r²SCAN run on Y6OsO12 in R-3 finished: volume = 13 Å³/atom